Simulation summary

compound & space group & method & result \\
\hline
ThMg35B72 & Amm2, no. 38 & DFT-r2SCAN & unit cell volume (216 atoms) 2125 Å³ \\
Ni13Sn3Te2 & I4/mmm, no. 139 & DFT-r2SCAN & volume of the unit cell (36 atoms) 476.3 Å³; volume per atom 13.23 Å³ \\
Ga2GeO5 & Pnma, no. 62 & DFT-r2SCAN & unit-cell volume 380.8 Å³; number of atoms in the cell 32 \\
KCo2Sb2 & I4/mmm & r2SCAN+rVV10 & volume of the conventional unit cell 234.2 Å³; number of formula units Z 2 \\